DFT results

Task: estimate the DFT (r2SCAN) result for the Mn-Pd-Ga compound Mn5Pd6Ga in Immm, No. 71.
Answer: unit cell volume (24 atoms) 352.8 Å³

Task: estimate the rVV10 result for the lead vanadium telluride Pb2V2Te5 in P-3m1, No. 164.
Answer: conventional cell volume (9 atoms) 273.3 Å³

Task: estimate the DFT (r2SCAN) result for WAlO4 in Cmmm.
Answer: unit cell volume (Z = 2) 118.8 Å³

Task: estimate the r2SCAN+rVV10 result for β-quartz GeO2 in P6222.
Answer: unit cell volume 145.9 Å³ and number of formula units Z 3

Q: What does DFT (r2SCAN) give for HfRu5Cu2 in Pma2?
A: The unit cell volume is 1114 Å³ and the number of formula units Z is 10.

Q: What does DFT (r2SCAN) give for L12 Pd3Au in Pm-3m?
A: The volume of the unit cell is 62.28 Å³, the number of atoms in the cell is 4 and the volume per atom is 15.57 Å³.

Q: What does DFT-PBEsol give for GaAsO4 in C2221?
A: The unit cell volume is 361.0 Å³, the number of atoms in the cell is 24 and the volume per atom is 15.04 Å³.

Task: estimate the SevenNet-l3i5+D3(BJ) (machine-learned potential) result for Cd5 S1 Se4 in R3m, No. 160.
Answer: volume of the unit cell (hexagonal axes) 840.2 Å³, number of formula units Z 3 and volume per atom 28.01 Å³

Q: What does vdW-DF-C09 give for L21 LaAg2In?
A: The unit cell volume (Z = 4) is 361.0 Å³.

Q: What does rev-vdW-DF2 give for the cesium aluminum gallium sulfide Cs2AlGaS4 in C2, No. 5?
A: The volume of the unit cell is 493.3 Å³, the number of formula units Z is 2 and the volume per atom is 30.83 Å³.

Task: estimate the DFT (r2SCAN) result for the silver indium tin antimonide Ag4InSn2Sb in I4/mmm, No. 139.
Answer: cell volume V 378.0 Å³ and number of formula units Z 2

Task: estimate the MACE-MPA-0 (machine-learned potential) result for the Zr-Ti-V-Bi compound Zr4Ti2VBi in Amm2, No. 38.
Answer: unit cell volume (16 atoms) 329.0 Å³

Q: What does PET-OMAD-S (machine-learned potential) give for Zr3Pt4P4 in I-42m?
A: The conventional cell volume (Z = 2) is 379.1 Å³.

Q: What does DFT (r2SCAN) give for LiMnAs in P4/nmm?
A: The volume of the conventional unit cell is 108.7 Å³ and the number of atoms in the cell is 6.

Task: estimate the rev-vdW-DF2 result for Al3 In1 N1 Sb3 in R3m, No. 160.
Answer: conventional cell volume (hexagonal axes) 606.5 Å³ and number of formula units Z 3

Q: What does DFT (r2SCAN) give for Be2 C1 N2 O1 in Pmc21, No. 26?
A: The unit cell volume is 86.76 Å³, the number of formula units Z is 2 and the volume per atom is 7.230 Å³.

Task: estimate the DFT (r2SCAN) result for lithium bismuthate in R-3, No. 148.
Answer: unit-cell volume (hexagonal axes, Z = 6) 373.0 Å³

Task: estimate the GFN1-xTB (tight binding) result for the indium gallium aluminum nitride In2GaAlN4 in I-4, No. 82.
Answer: volume of the conventional unit cell 234.6 Å³ and number of formula units Z 2

Task: estimate the DFT-PBE result for the Au-Ag-In-Sn compound Au4AgIn2Sn in Pmm2, No. 25.
Answer: conventional cell volume (Z = 1) 171.7 Å³

Q: What does DFT (r2SCAN) give for ZrNiSn in P-62m?
A: The unit cell volume (9 atoms) is 160.5 Å³.

Task: estimate the PET-MAD-S 1.6 (machine-learned potential) result for LaAgSbF in P4/nmm.
Answer: conventional cell volume 171.8 Å³ and number of atoms in the cell 8

Q: What does DFT-PBE give for the Co-Pd compound CoPd in P-6m2, No. 187?
A: The volume of the unit cell is 26.83 Å³ and the number of formula units Z is 1.

Task: estimate the DFT (r2SCAN) result for sodium metathioantimonite in C2, No. 5.
Answer: volume of the conventional unit cell (Z = 4) 385.6 Å³

Task: estimate the HSE06+D3 result for chalcopyrite ZnSiAs2 in I-42d.
Answer: cell volume 332.8 Å³ and number of formula units Z 4